Computed values

compound & symmetry & case & functional & remark & result \\
\hline
ZrSe$_2$ homobilayer & - & - & r2SCAN+rVV10 & - & normal stiffness 60.1 GPa/nm; shear stiffness 17.4 GPa/nm; gap between the layers' outermost nuclei 3.06 Å \\
rhombohedral Ca$_3$Pd$_6$PtB$_2$ (calcium palladium platinum boride) & R$\bar{3}$m & - & DFT (r2SCAN) & - & mean Bader basin volume (Ca) 13.6 Å³; mean Bader basin volume (Pd) 19.4 Å³; mean Bader basin volume (Pt) 26.0 Å³; mean Bader basin volume (B) 7.4 Å³ \\
monoclinic NaCa$_2$PbCl$_8$ (sodium calcium lead chloride) & P2/m & - & r2SCAN+rVV10 & - & volume 27 Å³/atom \\
Zr2NbCo2 & Immm & - & hybrid DFT (HSE06) & - & energy of formation 0.0 eV/atom \\
orthorhombic FrLaZnTe$_3$ (francium lanthanum zinc telluride) & Cmcm & - & r2SCAN+rVV10 & - & mean Bader basin volume (Fr) 44.8 Å³; mean Bader basin volume (La) 23.1 Å³; mean Bader basin volume (Zn) 17.3 Å³; mean Bader basin volume (Te) 49.7 Å³ \\
trigonal Al$_2$CrF$_9$ (aluminum chromium fluoride) & P$\bar{3}$m1 & - & hybrid DFT (HSE06) & - & calculated least direct gap 5.77 eV \\
cubic silica & I$\bar{4}$3m & at 300 kelvin & DFT (r2SCAN) & - & cubic forces at classical thermal displacements percent of harmonic 13 \\
a-Ge–Sb–Te–Se (5 at.% Ge, 17 at.% Sb, 20 at.% Te and 58 at.% Se) & - & - & r2SCAN+rVV10 & a learned potential made the glass & harmonic heat capacity (100 K) 0.199 J/(g K); harmonic heat capacity (150 K) 0.228 J/(g K); harmonic heat capacity (200 K) 0.241 J/(g K); harmonic heat capacity (250 K) 0.247 J/(g K); harmonic heat capacity (300 K) 0.251 J/(g K); harmonic heat capacity (400 K) 0.255 J/(g K) \\
TiAu6 & C2/m & - & DFT (r2SCAN) & - & density 17.02 g/cm³; energy above competing phases 3 meV/atom; cohesive energy 3.82 eV/atom; states at Fermi level 0.34 per eV per atom \\
monoclinic Ba$_2$GaGeN & P2$_1$/m & at 300 kelvin & r2SCAN+rVV10 & - & lattice thermal conductivity 2.8 W/(m K); isotopically pure lattice thermal conductivity 2.8 W/(m K); lattice thermal conductivity in 100 nm grains 1.9 W/(m K); lattice thermal diffusivity 1.9 mm²/s; isochoric heat capacity 1.45 MJ/(m³ K); heat capacity weighted anharmonic linewidth percent of frequency 2.1 \\
hexagonal Sc$_6$FeTe$_2$ (scandium iron telluride) & P$\bar{6}$2m & - & DFT (r2SCAN) & - & electrons per atom (filled shells, Sc 3d) 2.0; band centre from the Fermi level (filled shells, Sc 3d) -1.49 eV; electrons per atom (filled shells, Fe 3d) 6.8; band centre from the Fermi level (filled shells, Fe 3d) -2.43 eV; electrons per atom (filled shells, Te 5s) 1.7; band centre from the Fermi level (filled shells, Te 5s) -12.90 eV \\
monoclinic B$_3$N$_4$Sc & Pm & - & DFT (PBEsol) & - & volume 8 Å³/atom \\
rhombohedral MoSeTe & R3m & - & r2SCAN+rVV10 & - & hole mass (in the ab plane) 0.95 m_e; hole mass (along c) 1.8 m_e \\
cubic As$_2$Ba$_4$Se & Fd$\bar{3}$m & - & r2SCAN+rVV10 & - & isochoric specific heat at 298 K 0.220 J/(g K) \\
tetragonal GeS$_4$Si & I$\bar{4}$ & Al$_{Ge}$ defect, at the defect's most favorable μ limit & r2SCAN with HSE06 band edges & further charges may be stable & formation energy with Fermi level at valence band top (charge +3) 0.92 eV; formation energy with Fermi level at valence band top (charge +2) 1.08 eV; formation energy with Fermi level at valence band top (charge +1) 1.22 eV; formation energy with Fermi level at valence band top (charge 0) 1.17 eV; formation energy with Fermi level at valence band top (charge -1) 2.02 eV \\
HfPtRhIn & F-43m & - & HISS & - & density of states within about 0.2 eV of the Fermi level 0.411 states/eV per atom; mean Fermi velocity 7.014 10⁵ m/s \\
ScMnPd2 & P4/mmm & - & DFT (r2SCAN) & - & mean Bader charge (Sc) 1.62 e; mean Bader charge (Mn) 0.64 e; mean Bader charge (Pd) -1.13 e \\
monoclinic Sr$_2$ZnSi (strontium zinc silicide) & P2$_1$/m & - & DFT (r2SCAN) & - & volume 29 Å³/atom \\
rhombohedral LAO & R$\bar{3}$c & at 300 kelvin & DFT (r2SCAN) & - & cubic forces at classical thermal displacements percent of harmonic 12; four phonon percent of heat carrying phonons scattering 10; tunnelling percent of conductivity 8 \\
mullite-type Al$_2$Bi$_2$Ga$_2$O$_9$ & - & - & hybrid DFT (HSE06) & - & calculated least direct gap 4.05 eV; calculated band gap with spin-orbit coupling 3.91 eV; calculated least direct gap with spin-orbit coupling 3.91 eV \\
orthorhombic Ce$_4$O$_4$S$_3$ & Pbam & at 300 kelvin & DFT (r2SCAN) & - & frequency below which heat is carried (50%) 48 cm-1; frequency below which heat is carried (90%) 128 cm-1 \\
SrCaMg2Cl8 & P2/m & - & r2SCAN with spin–orbit coupling & - & r2SCAN gap with the coupling 5.33 eV \\
tetragonal YIrGe (yttrium iridium germanide) & P4/nmm & - & DFT (r2SCAN) & - & volume 20 Å³/atom \\
trigonal Zr$_2$Se (zirconium selenide) & P$\bar{3}$m1 & in the Zr$_2$S lattice & hybrid DFT (HSE06) & without LO-TO splitting & top optical phonon 285 cm-1 \\